Computed values

Crystal  Symmetry  Method  Result
double perovskite CoSr<sub>2</sub>TeO<sub>6</sub>  -  r2SCAN+U  cell volume (20 atoms) 252.6 Å³; volume per atom 12.63 Å³
ScGaB<sub>2</sub>O<sub>6</sub>  R-3, #148  r²SCAN  volume of the unit cell (hexagonal axes, Z = 3) 278.4 Å³
ReMo<sub>3</sub>S<sub>8</sub>  P-6m2, #187  PBE+D3(BJ)  unit cell volume 205.2 Å³; number of formula units Z 1
Al<sub>2</sub>S<sub>2</sub>Te  I4<sub>1</sub>md, #109  PBEsol  unit-cell volume (Z = 4) 496.9 Å³
tetragonal palladium monosulfide  -  PBEsol  conventional cell volume (Z = 8) 269.8 Å³; volume per atom 16.86 Å³
thorium nitride (ThN)  P-6m2, #187  r²SCAN  conventional cell volume 34.72 Å³; number of formula units Z 1
rock-salt NbC  Fm-3m  r²SCAN  unit cell volume (Z = 4) 90.02 Å³; volume per atom 11.25 Å³
AuNi<sub>3</sub>La<sub>2</sub>Si<sub>4</sub>  P-4m2, #115  r²SCAN  cell volume V (Z = 1) 168.6 Å³